First-principles data

Mo2S3Se in R3m by vdW-DF3-opt2 → average volume per atom 18.3 Å³ per atom
FeTi3 in Immm by r²SCAN → magnetization 0.092 T, spin polarization at EF 15 %
Zr2Ir3Pt3 in Pmmm by r²SCAN → CIE 1976 lightness 76, a* (CIELAB colour) 1, CIE b* -7, CIELAB chroma 7
Pb6S5Se in C2/m by PET-MAD-S 1.6 (machine-learned potential) → average volume per atom 27.2 Å³ per atom
Ge2Se3SiY6 in C2/m by r2SCAN+rVV10 → CIE 1976 lightness 65, a* (CIELAB colour) 3, CIE b* 2, CIELAB chroma 4
Cu2GeSnTe4 in Fmm2, on the lattice of Na2SnGeTe4 by PBEsol → electronic DOS in a window of about ±0.2 eV centered on the Fermi energy 0.453 states/eV per atom
Mg2Si in Fm-3m by GLLB-SC → calculated minimum direct band gap 2.527 eV; vs experimental value: smallest direct gap = 2.27 eV (antifluorite, E0 transition at k = 0, tentative assignment, electroreflectance)
AlInN2 (100) [wurtzite (11-20)]/CaSnF6 (01-12) heterojunction by r2SCAN+rVV10 with HSE06 band edges → valence band lineup (AlInN2 measured from CaSnF6) 4.41 eV, conduction band lineup (AlInN2 measured from CaSnF6) -1.05 eV
MnO8Tc2 in C2/m by r2SCAN+rVV10 shifted to the HSE06 gap → long-wavelength refractive index 2.29, electronic contribution to the dielectric constant 5.25, index of refraction n for 589 nm light 2.48, zero-frequency electronic birefringence Δn(0) 0.189, birefringence Δn at 589 nm 0.398, photon energy at which the direct absorption coefficient reaches 1 μm⁻¹ 2.58 eV
corundum-type gallia, +1.5% uniaxial strain along [1-100] by PBEsol → E(ε) − E(0) 1.838 meV/atom, longitudinal stress in uniaxial tension (+) or compression (−) 4.006 GPa
Ba3In2O9Te in Immm by r²SCAN → stiffness matrix element C44 78.1 GPa, stiffness matrix element C55 72.1 GPa, stiffness matrix element C66 75.1 GPa
Bi12O20Sn in I23 by r2SCAN shifted to the HSE06 gap with spin–orbit coupling → photon energy at which the direct absorption coefficient reaches 10 μm⁻¹ 3.74 eV, α_dir(589 nm) 0.00 per μm, ideal solar cell efficiency η (thickness L = 0.5 μm, direct absorption) 1.2 %